At the DFT-PBEsol level, orthorhombic AlPd2 (Pnma) shows a unit cell volume (12 atoms) of 169.7 Å³. According to DFT-r2SCAN, Lu3PtAu2 (P4/mmm) has a unit cell volume (6 atoms) of 125.4 Å³. At the PET-OMAD-S+D3(BJ) (machine-learned potential) level, wurtzite AlP shows a unit cell volume (4 atoms) of 79.86 Å³. At the DFT-r2SCAN level, trigonal C3HfTi2 (P-3m1) shows a unit cell volume (6 atoms) of 65.64 Å³. According to DFT-r2SCAN, triclinic Ga4N16Sb3TaZn8 (P1) has a unit cell volume of 397.4 Å³ and a number of formula units Z of 1. At the r2SCAN+rVV10 level, rhombohedral NbO6Pb2Sc (R3) shows a unit cell volume (hexagonal axes) of 403.5 Å³ and a number of atoms in the cell of 30. At the optB88-vdW level, Cu2Ga3 (P-3m1) shows a unit cell volume (5 atoms) of 80.76 Å³ and a volume per atom of 16.15 Å³. At the HISS level, trigonal Cd4SeSn2Te5 (P3m1) shows a unit cell volume of 338.8 Å³ and a number of atoms in the cell of 12.